Calculated properties

ordered Sr0.5Ca0.5TiO3 (space group R3, rhombohedral)
functional: r2SCAN meta-GGA
magnetic moment per atom: 0.00 μB/atom

ZnCl2 (space group Pnnm)
functional: HSE06 hybrid DFT
calculated E_g (direct): 4.77 eV